PtLa2S (space group R-3m) (with the lattice vectors of La2PtSe) was studied in rev-vdW-DF2, where its lowest optical phonon frequency at Γ (imaginary shown as negative) equals 68.22 cm⁻¹.
Within DFT (r2SCAN), a neutral missing Cu atom (V(Cu)) in stannite-type SnHgCu2Se4 (Cu-rich growth conditions) is found to have a formation energy before relaxation of 0.60 eV and a change in net magnetisation of 0.0 Bohr magnetons.
Within r2SCAN shifted to the HSE06 gap, CaTeO3 (space group P21) is found to have a RI (long-wavelength limit) of 1.85, a clamped-ion dielectric permittivity ε(∞) of 3.41, a 589 nm refractive index of 1.89, a long-wavelength birefringence of 0.078, a birefringence value (Δn) at λ = 589 nm of 0.086 and an Abbe coefficient of 29.
Within hybrid DFT (HSE06), GaBeAgTe3 (space group Cc) is found to have a theoretical Eg^dir of 1.40 eV and a theoretical energy gap including spin-orbit interaction of 1.20 eV.
AlSr3Li (space group Cmcm) was studied in r2SCAN+rVV10, where its net magnetic moment μ equals 0.00 μB per atom.
Within r2SCAN+U, KCeS2O8 (space group P-1) is found to have a m*_DOS (electrons) of 32 m₀, an effective DOS Nc (T = 300 K) of 4.5e+21 per cm³, a splitting between the lowest CB and the next like-spin CB of 0.00 eV, a separation between Ec↑ and Ec↓ of 0.88 eV, a hole DOS mass mdh of 28 m₀ and an effective density of states for holes at room temperature of 3.7e+21 per cm³.
PbAg2O2 (space group C2/c) (biaxial ε∥ = +1.2%, (010) plane) was studied in DFT (r2SCAN), where its lowest optical phonon frequency at Γ (imaginary shown as negative) equals 40.22 cm⁻¹, its orientationally averaged electronic relative permittivity εr,∞ equals 6.836 and its n_avg (long-wavelength limit, mean over directions) equals 2.615.
Within DFT (r2SCAN), Ag6AlSb (space group P4/mmm) is found to have a theoretical energy gap including spin-orbit interaction of 0.00 eV.
Within hybrid DFT (HSE06), F incorporated on the O sublattice (F(O)) in alpha-TeO2 is found to have a trap level Et − Ev (-/+) of 2.83 eV and a trap depth Ec − Et (-/+) of 1.33 eV.
Within DFT (r2SCAN), Au4Y3Si4 (space group Immm) is found to have a N(EF) of 0.19 per eV per atom.
Within r2SCAN+rVV10, cubic RuSi (100) on monoclinic MgWO4 (010) is found to have a work of separation per unit area of 0.977 J/m^2, a shortest nearest-neighbor distance across the interface of 1.75 angstrom and an interface dipole barrier of 0.523 eV.
Within DFT (r2SCAN), Co6Ga (space group R-3) is found to have a theoretical density of 8.96 g cm⁻³, an atomisation energy per atom of 4.47 eV per atom and an electronic DOS g(EF) of 0.64 per eV per atom.
Within r2SCAN+rVV10, PdBa2P (space group P21/m) is found to have an atomic volume of 29.9 A^3/atom.
Within r2SCAN + spin-orbit coupling, TiLa4O4Se4 (space group C2/m) (remark: The undoped crystal's own electrons and holes change the coefficient by 10 μV/K or more up to 10¹⁸ per cm³ at 600 K and up to 10¹⁹ at 900 K, and the second set's often at heavier doping and lower temperature too. Those values, of which some even have their sign reversed, hang on the gap, and on giving electrons and holes the same relaxation time. r2SCAN usually makes a gap too narrow. HSE06 gives these bands a gap of 1.42 eV) is found to have an intrinsic thermopower at 600 K of -262 μV/K and an intrinsic thermopower at 900 K of -223 μV/K.
Within OFR2, Al2Ni (space group I4/mcm) is found to have an enthalpy of formation of -0.47 eV per atom.
Within DFT (r2SCAN), Mg8Al (space group I4/mmm) is found to have a Bader volume averaged over Mg sites of 17.4 Å3 and a Bader volume averaged over Al sites of 57.2 Å3.